{"formula": "Mn2Mo3O8", "sg": "P6_3mc", "xc": "r2SCAN+U", "vibrational entropy at 50 K [J/(mol K)]": 10, "vibrational entropy at 100 K [J/(mol K)]": 46, "vibrational entropy at 200 K [J/(mol K)]": 138, "vibrational entropy at 298 K [J/(mol K)]": 224, "vibrational entropy at 600 K [J/(mol K)]": 415, "vibrational entropy at 1000 K [J/(mol K)]": 572}
{"formula": "sodium hydrogen selenate (NaHSeO4)", "sg": "P2_1/c", "xc": "r2SCAN", "vibrational entropy at 50 K [J/(mol K)]": 14.7, "vibrational entropy at 100 K [J/(mol K)]": 44.8, "vibrational entropy at 200 K [J/(mol K)]": 98.7, "vibrational entropy at 298 K [J/(mol K)]": 141.4, "vibrational entropy at 600 K [J/(mol K)]": 234.5, "vibrational entropy at 1000 K [J/(mol K)]": 312.9}